compound; symmetry; functional; HSE06 direct–fundamental gap difference including SOC [eV]; E_g(HSE06) − E_g(HSE06+SOC) [eV]
InZnON; P3m1, #156; HSE06 with spin-orbit coupling; 0.00; 0.01